Simulation summary

Mo1 Se4 V1 (space group P-6m2, hexagonal) by vdW-DF-C09 -> volume of the conventional unit cell (Z = 1) 121.5 Å³
Cu2 O1 Y2 Zr2 (space group I4/mmm, tetragonal) by r2SCAN -> volume of the conventional unit cell 270.5 Å³, number of formula units Z 2
Pb4 Se7 Zn3 (space group R3m, rhombohedral) by PBEsol -> volume of the conventional unit cell (hexagonal axes) 996.9 Å³, number of atoms in the cell 42
Cu1 Fe1 O4 Ta1 (space group P4_322, tetragonal) by PBE+U -> volume of the conventional unit cell (28 atoms) 346.4 Å³
Al1 Cu3 Ti2 (space group P6_3/mmc, hexagonal) by MACE-MPA-0 (machine-learned potential) -> volume of the conventional unit cell (12 atoms) 170.4 Å³
Al1 V3 (space group Pm-3n, cubic) by mBEEF (remark: doubtful) -> volume of the conventional unit cell (8 atoms) 108.8 Å³
ordered AlP0.5As0.5 (space group P3m1, trigonal) by PET-OMat-S (machine-learned potential) -> volume of the conventional unit cell 266.0 Å³, number of atoms in the cell 12
Cd1 K2 Pb1 (space group Cmcm, orthorhombic) by optB88-vdW -> volume of the conventional unit cell 605.1 Å³, number of atoms in the cell 16
C2 Si1 Zr1 (space group P3m1, trigonal) by WC -> volume of the conventional unit cell (Z = 1) 53.46 Å³
Be2 Ni4 Si2 Ta3 (space group Immm, orthorhombic) by PBE -> volume of the conventional unit cell (22 atoms) 274.8 Å³
Nb1 O4 Ta1 (space group Cmmm, orthorhombic) by PET-OMat-S (machine-learned potential) -> volume of the conventional unit cell 146.0 Å³, number of formula units Z 2
Ca1 H6 Ti1 (space group R-3m, rhombohedral) by r2SCAN -> volume of the conventional unit cell (hexagonal axes) 232.0 Å³, number of formula units Z 3
Pt8 Zr1 (space group I4/mmm, tetragonal) by HISS -> volume of the conventional unit cell 277.9 Å³, number of formula units Z 2
Bi2 Cs1 Li1 Na4 (space group P3m1, trigonal) by PBEsol -> volume of the conventional unit cell 276.5 Å³, number of formula units Z 1
ordered Mg0.4Cd0.4Hg0.2Te0.6Se0.4 (space group C2, monoclinic) by r2SCAN -> volume of the conventional unit cell 638.4 Å³, number of atoms in the cell 20
W2CSi (space group P-6m2) by r2SCAN -> volume of the conventional unit cell 50.19 Å³, number of formula units Z 1, volume per atom 12.55 Å³
As1 Cd1 Na1 (space group Pnma, orthorhombic) by r2SCAN -> volume of the conventional unit cell 271.8 Å³, number of atoms in the cell 12
F4 Ir1 O2 Rb2 (space group C2/m, monoclinic) by PBEsol -> volume of the conventional unit cell (18 atoms) 295.4 Å³
Li2GeMoN4 (space group I-4) by HSE06 -> volume of the conventional unit cell 188.7 Å³, number of formula units Z 2, volume per atom 11.79 Å³
NaTl-type LiCd by LDA -> volume of the conventional unit cell (Z = 8) 269.9 Å³
Cs1 F3 O1 Ti1 (space group P31m, trigonal) by r2SCAN+rVV10 -> volume of the conventional unit cell 302.6 Å³, number of formula units Z 3
Mg1 Nb2 O6 (space group P-31m, trigonal) by SevenNet-l3i5 (machine-learned potential) -> volume of the conventional unit cell 109.6 Å³, number of atoms in the cell 9, volume per atom 12.17 Å³
rock salt AgCl by PBE -> volume of the conventional unit cell 176.6 Å³, number of formula units Z 4
ZrRu2Ge2 (space group I4/mmm) by PBEsol -> volume of the conventional unit cell 163.6 Å³, number of formula units Z 2